Calculated properties

crystal; symmetry; system; functional; result
chalcopyrite ZnGeP2; I-42d; neutral P vacancy, P-rich; r²SCAN; "unrelaxed formation energy 2.94 eV; change of net moment 0.9 μB"
SnCa6O8; Fm-3m; neutral Ca monovacancy (VCa), Ca-rich; r²SCAN; "unrelaxed formation energy 10.38 eV; change of net moment 2 μB"
SnAu; Cmcm; neutral Au monovacancy (VAu), Au-rich; r²SCAN; unrelaxed formation energy 0.77 eV
G-La2Si2O7; -; neutral O monovacancy (VO), site 4e at 0.33 0.58 0.57, O-rich; r²SCAN; "unrelaxed formation energy 6.41 eV; change of net moment 0.0 μB"
ZrIrSn; P-62c; neutral Zr vacancy, Zr-rich; r²SCAN; "unrelaxed formation energy 4.31 eV; change of net moment 0.0 μB"
SrAlO4B; Pccn; neutral B monovacancy (VB), B-rich; r²SCAN; "unrelaxed formation energy 11.22 eV; change of net moment 1 μB"
hexagonal WC; P-6m2; neutral C monovacancy (VC), C-rich; r²SCAN; "unrelaxed formation energy 2.75 eV; change of net moment 0.0 μB"
ordered CdTe0.75Se0.25; P-43m; neutral Te monovacancy (VTe), Te-rich; r2SCAN+rVV10; "unrelaxed formation energy 3.61 eV; change of net moment 0.0 μB"
Pr2O3; Ia-3; neutral O monovacancy (VO), O-rich; r²SCAN; "unrelaxed formation energy 6.72 eV; change of net moment without 4f moments 0.0 μB"
Pd5Ba; P6/mmm; neutral Pd monovacancy (VPd), site 2c at 1/3 2/3 0, Pd-rich; r²SCAN; "unrelaxed formation energy 0.88 eV; change of net moment 0.0 μB"
BiSb3Te6; R3m; neutral Sb monovacancy (VSb), site 3a at 0 0 0.5, Sb-rich; r2SCAN+rVV10; unrelaxed formation energy 1.36 eV
SrSc2O4; Pnma; neutral O vacancy, site 4c at 0.38 0.25 0.52, O-rich; r²SCAN; "unrelaxed formation energy 7.16 eV; change of net moment 0.0 μB"
IrRu7O16; Immm; neutral Ru monovacancy (VRu), site 2a at 0 0 0, Ru-rich; r²SCAN; "unrelaxed formation energy 6.00 eV; change of net moment 1.7 μB"
Mn2YSiN; Cmcm; neutral Si monovacancy (VSi), Si-rich; r²SCAN; "unrelaxed formation energy 2.82 eV; change of net moment 2.4 μB"
ZnBa2As2; Ibam; neutral Zn monovacancy (VZn), Zn-rich; r2SCAN+rVV10; "unrelaxed formation energy 2.26 eV; change of net moment 0.0 μB"
ordered Ga0.2Al0.8Sb; Imm2; neutral Al monovacancy (VAl), site 4d at 0 0.4 0.0, Al-rich; r2SCAN+rVV10; unrelaxed formation energy 3.28 eV
InAlN2; Pna21; neutral N vacancy, site 4a at 0.06 0.6 0.35, N-rich; r²SCAN; unrelaxed formation energy 3.44 eV
GaAlP2; R3m; neutral Al vacancy, Al-rich; r²SCAN; "unrelaxed formation energy 5.45 eV; change of net moment 3 μB"
In2CoZr6; P-62m; neutral Co monovacancy (VCo), Co-rich; r²SCAN; "unrelaxed formation energy 1.93 eV; change of net moment -1 μB"
rock-salt ScS; Fm-3m; neutral S monovacancy (VS), S-rich; r²SCAN; "unrelaxed formation energy 4.38 eV; change of net moment 0.0 μB"
RuO2; Pa-3; neutral Ru monovacancy (VRu), Ru-rich; r²SCAN; "unrelaxed formation energy 6.37 eV; change of net moment 0.9 μB"
ZnCaSi3O8; P-1; neutral Ca monovacancy (VCa), Ca-rich; r²SCAN; "unrelaxed formation energy 12.07 eV; change of net moment 2 μB"
Nb4CrS8; P6_3/mmc; neutral Cr monovacancy (VCr), Cr-rich; r²SCAN; "unrelaxed formation energy 2.65 eV; change of net moment 3.4 μB"
In6Se7; P21/m; neutral In vacancy, site 2e at 0.47 0.25 0.77, In-rich; r2SCAN+rVV10; "unrelaxed formation energy 0.88 eV; change of net moment 0.0 μB"